Calculated properties

[r2SCAN+U] CoPtO₃ (R3̄): unit-cell volume (hexagonal axes, Z = 6) = 324.3 Å³
[PET-OMat-S (machine-learned potential)] Ti₂W₂AlC₃ (P3m1): unit-cell volume = 192.8 Å³, number of formula units Z = 2
[GGA-PBEsol] NiAs-type titanium monosulfide: unit-cell volume (Z = 2) = 57.07 Å³
[MACE-MPA-0 (machine-learned potential)] TiGeO4 (Cmmm): unit-cell volume (12 atoms) = 122.5 Å³, volume per atom = 10.21 Å³
[r2SCAN meta-GGA] ThTeF₂ (Pmmn): unit-cell volume = 156.1 Å³, number of formula units Z = 2
[MACE-MPA-0 (machine-learned potential)] TlAuP₂ (R3m): unit-cell volume (hexagonal axes) = 295.5 Å³, number of atoms in the cell = 12
[r2SCAN meta-GGA] Li2BaAsP (I4mm): unit-cell volume = 209.6 Å³, number of atoms in the cell = 10
[r2SCAN meta-GGA] ZnBeTe₂ (Pca2₁): unit-cell volume (32 atoms) = 813.4 Å³, volume per atom = 25.42 Å³
[SevenNet-l3i5 (machine-learned potential)] HfTi2VO8 (P-1): unit-cell volume = 133.2 Å³, number of atoms in the cell = 12
[r2SCAN meta-GGA] Ti4Ge2N3 (Cmce): unit-cell volume (Z = 4) = 429.8 Å³, volume per atom = 11.94 Å³
[DFT-LDA] Sn₃SiC₄ (P4̄3m): unit-cell volume = 112.6 Å³, number of formula units Z = 1
[r2SCAN meta-GGA] Ni₁₂CuGe₃ (P4/mmm): unit-cell volume (16 atoms) = 175.5 Å³